DFT results

| Crystal | Space group | System | Theory | Remark | Result |
|---|---|---|---|---|---|
| tetragonal GeS (germanium(II) sulfide) | P4/nmm | conduction electrons | r²SCAN+SOC | The undoped crystal's own electrons and holes change the coefficient by 10 μV/K or more up to 10¹⁹ per cm³ at 900 K, and the second set's often at heavier doping and lower temperature too. Those values hang on the gap, and on giving electrons and holes the same relaxation time. r2SCAN usually makes a gap too narrow. HSE06 gives these bands a gap of 1.13 eV | Seebeck coefficient at 900 K (doping 1e+18 per cm³) -289 μV/K; Seebeck coefficient at 900 K (doping 1e+19 per cm³) -542 μV/K; Seebeck coefficient at 900 K (doping 1e+20 per cm³) -358 μV/K; Seebeck coefficient at 900 K (doping 1e+21 per cm³) -177 μV/K |
| triclinic ordered SrHf$_{0.75}$Zr$_{0.25}$O$_{3}$ | P$\bar{1}$ | positive charge carriers (holes) | r²SCAN+SOC | - | Seebeck coefficient at 900 K (doping 1e+18 per cm³) 902 μV/K; Seebeck coefficient at 900 K (doping 1e+19 per cm³) 703 μV/K; Seebeck coefficient at 900 K (doping 1e+20 per cm³) 505 μV/K; Seebeck coefficient at 900 K (doping 1e+21 per cm³) 307 μV/K |
| LiHoS2 | R-3m | holes | HSE06 | - | Seebeck coefficient at 900 K (doping 1e+18 per cm³) 714 μV/K; Seebeck coefficient at 900 K (doping 1e+19 per cm³) 516 μV/K; Seebeck coefficient at 900 K (doping 1e+20 per cm³) 320 μV/K; Seebeck coefficient at 900 K (doping 1e+21 per cm³) 151 μV/K |
| monoclinic NaAsS$_{2}$ | P2$_{1}$/c | conduction electrons | r²SCAN+SOC | - | Seebeck coefficient at 900 K (doping 1e+18 per cm³) -638 μV/K; Seebeck coefficient at 900 K (doping 1e+19 per cm³) -441 μV/K; Seebeck coefficient at 900 K (doping 1e+20 per cm³) -248 μV/K; Seebeck coefficient at 900 K (doping 1e+21 per cm³) -89 μV/K |
| hexagonal BaLiAs | P$\bar{6}$m2 | positive charge carriers (holes) | HSE06+SOC | - | Seebeck coefficient at 900 K (doping 1e+18 per cm³) 629 μV/K; Seebeck coefficient at 900 K (doping 1e+19 per cm³) 434 μV/K; Seebeck coefficient at 900 K (doping 1e+20 per cm³) 249 μV/K; Seebeck coefficient at 900 K (doping 1e+21 per cm³) 114 μV/K |
| tetragonal B$_{2}$AsP | I$\bar{4}$2d | positive charge carriers (holes) | HSE06+SOC | - | Seebeck coefficient at 900 K (doping 1e+18 per cm³) 644 μV/K; Seebeck coefficient at 900 K (doping 1e+19 per cm³) 446 μV/K; Seebeck coefficient at 900 K (doping 1e+20 per cm³) 256 μV/K; Seebeck coefficient at 900 K (doping 1e+21 per cm³) 98 μV/K |
| CaGe(PO4)2 | C2/c | electrons | HSE06+SOC | - | Seebeck coefficient at 900 K (doping 1e+18 per cm³) -629 μV/K; Seebeck coefficient at 900 K (doping 1e+19 per cm³) -432 μV/K; Seebeck coefficient at 900 K (doping 1e+20 per cm³) -248 μV/K; Seebeck coefficient at 900 K (doping 1e+21 per cm³) -122 μV/K |
| Dy(OH)2Cl | P21/m | holes | HSE06 | - | Seebeck coefficient at 900 K (doping 1e+18 per cm³) 769 μV/K; Seebeck coefficient at 900 K (doping 1e+19 per cm³) 570 μV/K; Seebeck coefficient at 900 K (doping 1e+20 per cm³) 374 μV/K; Seebeck coefficient at 900 K (doping 1e+21 per cm³) 192 μV/K |
| chalcopyrite InGaP2 | I-42d | holes | r²SCAN+SOC | - | Seebeck coefficient at 900 K (doping 1e+18 per cm³) 684 μV/K; Seebeck coefficient at 900 K (doping 1e+19 per cm³) 486 μV/K; Seebeck coefficient at 900 K (doping 1e+20 per cm³) 292 μV/K; Seebeck coefficient at 900 K (doping 1e+21 per cm³) 121 μV/K |
| orthorhombic La$_{2}$NCl$_{3}$ | Ibam | conduction electrons | HSE06+SOC | - | Seebeck coefficient at 900 K (doping 1e+18 per cm³) -709 μV/K; Seebeck coefficient at 900 K (doping 1e+19 per cm³) -511 μV/K; Seebeck coefficient at 900 K (doping 1e+20 per cm³) -315 μV/K; Seebeck coefficient at 900 K (doping 1e+21 per cm³) -134 μV/K |
| rhombohedral YKS$_{2}$ | R$\bar{3}$m | positive charge carriers (holes) | HSE06+SOC | - | Seebeck coefficient at 900 K (doping 1e+18 per cm³) 713 μV/K; Seebeck coefficient at 900 K (doping 1e+19 per cm³) 516 μV/K; Seebeck coefficient at 900 K (doping 1e+20 per cm³) 322 μV/K; Seebeck coefficient at 900 K (doping 1e+21 per cm³) 156 μV/K |
| monoclinic CsAlF$_{4}$·2H$_{2}$O | C2/c | conduction electrons | HSE06+SOC | - | Seebeck coefficient at 900 K (doping 1e+18 per cm³) -547 μV/K; Seebeck coefficient at 900 K (doping 1e+19 per cm³) -350 μV/K; Seebeck coefficient at 900 K (doping 1e+20 per cm³) -166 μV/K |
| MgZnO2 | Pmc21 | holes | r²SCAN+SOC | - | Seebeck coefficient at 900 K (doping 1e+18 per cm³) 860 μV/K; Seebeck coefficient at 900 K (doping 1e+19 per cm³) 662 μV/K; Seebeck coefficient at 900 K (doping 1e+20 per cm³) 464 μV/K; Seebeck coefficient at 900 K (doping 1e+21 per cm³) 270 μV/K |
| BaAgSb | P63/mmc | holes | HSE06+SOC | - | Seebeck coefficient at 900 K (doping 1e+18 per cm³) 82 μV/K; Seebeck coefficient at 900 K (doping 1e+19 per cm³) 177 μV/K; Seebeck coefficient at 900 K (doping 1e+20 per cm³) 108 μV/K |
| K2SnAs2S6 | P-3 | electrons | HSE06+SOC | - | Seebeck coefficient at 900 K (doping 1e+18 per cm³) -554 μV/K; Seebeck coefficient at 900 K (doping 1e+19 per cm³) -357 μV/K; Seebeck coefficient at 900 K (doping 1e+20 per cm³) -175 μV/K; Seebeck coefficient at 900 K (doping 1e+21 per cm³) -45 μV/K |
| La3AlO6 | Cmc21 | electrons | HSE06+SOC | - | Seebeck coefficient at 900 K (doping 1e+18 per cm³) -750 μV/K; Seebeck coefficient at 900 K (doping 1e+19 per cm³) -551 μV/K; Seebeck coefficient at 900 K (doping 1e+20 per cm³) -355 μV/K; Seebeck coefficient at 900 K (doping 1e+21 per cm³) -166 μV/K |